Computed values

Task: estimate the PBEsol result for Na2LiRhCl6 (R3, #146) (+1.6% [0001] uniaxial strain, lateral dimensions fixed).
Answer: total energy per atom referenced to zero strain 0.392 meV/atom and uniaxial tensile stress (negative in compression) 0.329 GPa

Q: What does PBEsol give for high quartz (SiO2) (+0.8% axial strain in the [0001] direction)?
A: The total energy per atom referenced to zero strain is 0.275 meV/atom and the uniaxial tensile stress (negative in compression) is 0.808 GPa.

Task: estimate the GFN1-xTB (tight binding) result for Al4NAs3 (Amm2, #38) (+1.5% (001) biaxial strain) (remark: doubtful: it relaxed to a cell whose proportions differ from the given one's by over 8%).
Answer: total energy per atom referenced to zero strain 2.135 meV/atom and mean biaxial stress (tension positive) 1.247 GPa

Task: estimate the LAK result for Th2N2Se (P-3m1, #164) (-1% axial strain in the [1-100] direction).
Answer: total energy per atom referenced to zero strain 0.952 meV/atom and uniaxial tensile stress (negative in compression) -1.401 GPa

Task: estimate the PET-OMAD-S+D3(BJ) (machine-learned potential) result for In3Al2B3P8 (P222, #16) (+2% biaxial (010) strain at constant perpendicular cell length).
Answer: total energy per atom referenced to zero strain 9.792 meV/atom and mean biaxial stress (tension positive) 4.184 GPa

Task: estimate the PBEsol result for In2BP3 (I-4m2, #119) (-1.5% biaxial (001) strain at constant perpendicular cell length).
Answer: total energy per atom referenced to zero strain 5.570 meV/atom and mean biaxial stress (tension positive) -2.912 GPa

Q: What does PBEsol+D3 give for SiC (Cmmm, #65) (under +2.25% shear between [010] and [100])?
A: The total energy per atom referenced to zero strain is 0.220 meV/atom and the shear stress component is 0.238 GPa.

Q: What does SevenNet-l3i5 (machine-learned potential) give for Cs2Cu2Cd2Se3S (Cm) (+1.5% uniaxial strain along [100])?
A: The total energy per atom referenced to zero strain is 0.418 meV/atom and the uniaxial tensile stress (negative in compression) is 0.289 GPa.

Task: estimate the rev-vdW-DF2 result for In6TeSe2S3 (P3m1, #156) (-3% axial strain in the [11-20] direction).
Answer: total energy per atom referenced to zero strain 4.790 meV/atom and uniaxial tensile stress (negative in compression) -1.755 GPa

Task: estimate the MACE-MPA-0 (machine-learned potential) result for In2GaAlSb4 (Amm2, #38) (+1% (001) biaxial strain).
Answer: total energy per atom referenced to zero strain 1.090 meV/atom and mean biaxial stress (tension positive) 0.527 GPa

Task: estimate the PET-OMat-S (machine-learned potential) result for Al5AsSb4 (R3m, #160) (+1% axial strain in the [1-100] direction).
Answer: total energy per atom referenced to zero strain 0.699 meV/atom and uniaxial tensile stress (negative in compression) 0.768 GPa

Q: What does r2SCAN+D3(BJ) give for InGaSSe (Cm, #8) (-0.75% (001) biaxial strain)?
A: The total energy per atom referenced to zero strain is 0.578 meV/atom and the mean biaxial stress (tension positive) is -0.592 GPa.

Q: What does r2SCAN give for TaNbCuAl3 (R3m, #160) (-2% axial strain in the [1-100] direction)?
A: The total energy per atom referenced to zero strain is 5.929 meV/atom and the uniaxial tensile stress (negative in compression) is -6.413 GPa.

Task: estimate the r2SCAN result for CsRbPtH4 (I-4m2, #119) (+2% [100] uniaxial strain, lateral dimensions fixed).
Answer: total energy per atom referenced to zero strain 0.491 meV/atom and uniaxial tensile stress (negative in compression) 0.345 GPa

Task: estimate the PET-MAD-S 1.6 (machine-learned potential) result for ZnCdAt4 (P222_1, #17) (under +3.6% shear between [010] and [001]) (remark: doubtful: it relaxed to a cell whose proportions differ from the given one's by over 8%).
Answer: total energy per atom referenced to zero strain 1.101 meV/atom and shear stress component 0.253 GPa

Task: estimate the EAM (force field) result for Fe6PtPd (Fm-3m, #225) (+1% axial strain in the [001] direction).
Answer: total energy per atom referenced to zero strain 0.203 meV/atom and uniaxial tensile stress (negative in compression) 0.553 GPa